With r2SCAN, we obtain for tetragonal AlPd5Sn (P4/mmm) a ΔE_hull of 85 meV per atom, a cohesive energy E_c of 4.46 eV atom⁻¹, a Fermi-level density of states of 0.28 per eV per atom, a band-structure Sommerfeld coefficient γ_band of 4.62 mJ/(mol K²), a ρ of 9.77 g/cc and an E_form (SOC) of -0.551 eV atom⁻¹.
With r2SCAN, we obtain for Zr4Co3Ge (Pm) a ΔE_hull of 122 meV per atom, a cohesive energy E_c of 5.47 eV atom⁻¹, a Fermi-level density of states of 0.58 per eV per atom, a band-structure Sommerfeld coefficient γ_band of 10.96 mJ/(mol K²) and a ρ of 7.44 g/cc.
Calculations on orthorhombic Ba2SiZn5 (Cmcm) with r2SCAN yield a ΔE_hull of 105 meV per atom, a cohesive energy E_c of 2.24 eV atom⁻¹, a Fermi-level density of states of 0.55 per eV per atom, a band-structure Sommerfeld coefficient γ_band of 10.32 mJ/(mol K²) and a ρ of 5.60 g/cc.
Calculations on tetragonal Ba2Sr2Zn (I4/mmm) with r2SCAN yield a ΔE_hull of 7 meV per atom, a cohesive energy E_c of 1.91 eV atom⁻¹, a Fermi-level density of states of 0.85 per eV per atom, a band-structure Sommerfeld coefficient γ_band of 10.00 mJ/(mol K²) and a ρ of 3.48 g/cc.
Calculations on orthorhombic barium zirconium selenide (BaZrSe3) (C222_1) with r2SCAN+rVV10 yield a ΔE_hull of 74 meV per atom, a cohesive energy E_c of 5.15 eV atom⁻¹, a Fermi-level density of states of 0.02 per eV per atom, a band-structure Sommerfeld coefficient γ_band of 0.25 mJ/(mol K²) and a ρ of 5.47 g/cc.
With r2SCAN, we obtain for MgAg8Sn2 (Immm) a ΔE_hull of 58 meV per atom, a cohesive energy E_c of 2.82 eV atom⁻¹, a Fermi-level density of states of 0.31 per eV per atom, a band-structure Sommerfeld coefficient γ_band of 8.1 mJ/(mol K²), a ρ of 8.79 g/cc and an E_form (SOC) of 0.012 eV atom⁻¹.
Calculations on tetragonal Ag5Mg4Sr (P4/mmm) with r2SCAN yield a ΔE_hull of 57 meV per atom, a cohesive energy E_c of 2.47 eV atom⁻¹, a Fermi-level density of states of 0.41 per eV per atom, a band-structure Sommerfeld coefficient γ_band of 9.7 mJ/(mol K²) and a ρ of 6.00 g/cc.
Calculations on NiCu (Pmma) with r2SCAN yield a ΔE_hull of 83 meV per atom, a cohesive energy E_c of 4.19 eV atom⁻¹, a Fermi-level density of states of 0.83 per eV per atom, a band-structure Sommerfeld coefficient γ_band of 3.90 mJ/(mol K²) and a ρ of 9.28 g/cc.
Calculations on hexagonal Ge3Mn2Ti3 (P6_3/mcm) with r2SCAN yield a ΔE_hull of 83 meV per atom, a cohesive energy E_c of 4.54 eV atom⁻¹, a Fermi-level density of states of 0.36 per eV per atom, a band-structure Sommerfeld coefficient γ_band of 6.88 mJ/(mol K²) and a ρ of 6.45 g/cc.
With r2SCAN, we obtain for monoclinic La4Ru2Sn (Cc) a ΔE_hull of 71 meV per atom, a cohesive energy E_c of 4.96 eV atom⁻¹, a Fermi-level density of states of 0.32 per eV per atom, a band-structure Sommerfeld coefficient γ_band of 5.39 mJ/(mol K²), a ρ of 7.33 g/cc and an E_form (SOC) of -0.448 eV atom⁻¹.
With r2SCAN, we obtain for orthorhombic Al10Rh2Sr (Cmcm) a ΔE_hull of 0.0 meV per atom, a cohesive energy E_c of 4.28 eV atom⁻¹, a Fermi-level density of states of 0.15 per eV per atom, a band-structure Sommerfeld coefficient γ_band of 4.7 mJ/(mol K²) and a ρ of 4.35 g/cc.
With r2SCAN, we obtain for monoclinic AuBa3Zn3 (C2/m) a ΔE_hull of 50 meV per atom, a cohesive energy E_c of 2.32 eV atom⁻¹, a Fermi-level density of states of 0.77 per eV per atom, a band-structure Sommerfeld coefficient γ_band of 12.67 mJ/(mol K²), a ρ of 6.07 g/cc and an E_form (SOC) of -0.337 eV atom⁻¹.
Calculations on tetragonal Al8Ni4Sr (I4/mmm) with r2SCAN yield a ΔE_hull of 70 meV per atom, a cohesive energy E_c of 4.27 eV atom⁻¹, a Fermi-level density of states of 0.29 per eV per atom, a band-structure Sommerfeld coefficient γ_band of 9.0 mJ/(mol K²) and a ρ of 4.70 g/cc.
Calculations on Mg2ZnInGa (P21/m) with r2SCAN yield a ΔE_hull of 65 meV per atom, a cohesive energy E_c of 2.12 eV atom⁻¹, a Fermi-level density of states of 0.31 per eV per atom, a band-structure Sommerfeld coefficient γ_band of 3.65 mJ/(mol K²) and a ρ of 4.82 g/cc.
Calculations on VB3 (Amm2) with r2SCAN yield a ΔE_hull of 76 meV per atom, a cohesive energy E_c of 6.32 eV atom⁻¹, a Fermi-level density of states of 0.30 per eV per atom, a band-structure Sommerfeld coefficient γ_band of 2.84 mJ/(mol K²) and a ρ of 4.63 g/cc.
Calculations on Hf2ZrCo (Cmcm) with r2SCAN yield a ΔE_hull of 68 meV per atom, a cohesive energy E_c of 5.93 eV atom⁻¹, a Fermi-level density of states of 1.10 per eV per atom, a band-structure Sommerfeld coefficient γ_band of 10.32 mJ/(mol K²), a ρ of 10.82 g/cc and an E_form (SOC) of -0.156 eV atom⁻¹.
Calculations on monoclinic Al8Ga2V (C2/m) with r2SCAN yield a ΔE_hull of 68 meV per atom, a cohesive energy E_c of 3.61 eV atom⁻¹, a Fermi-level density of states of 0.36 per eV per atom, a band-structure Sommerfeld coefficient γ_band of 9.5 mJ/(mol K²) and a ρ of 3.90 g/cc.
Calculations on tetragonal BiLa5Si2 (I4/mcm) with r2SCAN yield a ΔE_hull of 16 meV per atom, a cohesive energy E_c of 4.70 eV atom⁻¹, a Fermi-level density of states of 0.67 per eV per atom, a band-structure Sommerfeld coefficient γ_band of 12.56 mJ/(mol K²), a ρ of 6.44 g/cc and an E_form (SOC) of -0.776 eV atom⁻¹.
With r2SCAN, we obtain for tetragonal Ga4Mg8Sr (I4/mmm) a ΔE_hull of 45 meV per atom, a cohesive energy E_c of 2.25 eV atom⁻¹, a Fermi-level density of states of 0.33 per eV per atom, a band-structure Sommerfeld coefficient γ_band of 10.0 mJ/(mol K²) and a ρ of 3.36 g/cc.
Calculations on CoPt4Cu5 (P-1) with r2SCAN yield a ΔE_hull of 28 meV per atom, a cohesive energy E_c of 4.83 eV atom⁻¹, a Fermi-level density of states of 0.53 per eV per atom, a band-structure Sommerfeld coefficient γ_band of 12.5 mJ/(mol K²), a ρ of 14.61 g/cc and an E_form (SOC) of -0.128 eV atom⁻¹.
With r2SCAN, we obtain for SrCo2Si2 (Cmcm) a ΔE_hull of 75 meV per atom, a cohesive energy E_c of 4.50 eV atom⁻¹, a Fermi-level density of states of 0.09 per eV per atom, a band-structure Sommerfeld coefficient γ_band of 1.00 mJ/(mol K²) and a ρ of 4.74 g/cc.
With r2SCAN, we obtain for TbV4Fe8 (I4/mmm) a ΔE_hull of 76 meV per atom, a Fermi-level density of states of 0.54 per eV per atom, a band-structure Sommerfeld coefficient γ_band of 16.5 mJ/(mol K²), a ρ of 7.63 g/cc and a net magnetic moment excluding 4f moments of 11.06 μB per formula unit.
With r2SCAN, we obtain for BaCu5AuP2 (P4/mmm) a ΔE_hull of 0.0 meV per atom, a cohesive energy E_c of 3.94 eV atom⁻¹, a Fermi-level density of states of 0.22 per eV per atom, a band-structure Sommerfeld coefficient γ_band of 4.77 mJ/(mol K²), a ρ of 7.83 g/cc and an E_form (SOC) of -0.417 eV atom⁻¹.
Calculations on orthorhombic GdIn2Ni (Cmcm) with r2SCAN yield a ΔE_hull of 0.0 meV per atom, a cohesive energy E_c of 3.87 eV atom⁻¹, a Fermi-level density of states of 0.42 per eV per atom, a band-structure Sommerfeld coefficient γ_band of 4.00 mJ/(mol K²) and a ρ of 8.86 g/cc.